DFT results

Formula & Space group & Theory & Entropy of lattice vibrations at 50 K [J/(mol K)] & Entropy of lattice vibrations at 100 K [J/(mol K)] & Entropy of lattice vibrations at 200 K [J/(mol K)] & Entropy of lattice vibrations at 298 K [J/(mol K)] & Entropy of lattice vibrations at 600 K [J/(mol K)] & Entropy of lattice vibrations at 1000 K [J/(mol K)] \\
\hline
Cu3TaTe3S & R3m & r2SCAN+rVV10 & 43.2 & 116.0 & 226.4 & 300.0 & 436.0 & 536.8 \\
lutetium oxyiodide (LuOI) & P4/nmm & r2SCAN+rVV10 & 16.5 & 41.1 & 76.2 & 101.1 & 149.4 & 186.9 \\
Ni$_{5}$O$_{6}$ & C2/m & r2SCAN+U & 6 & 33 & 114 & 190 & 356 & 491 \\
MgCoFe$_{4}$O$_{8}$ & R3m & r2SCAN+U & 8 & 42 & 143 & 237 & 447 & 617 \\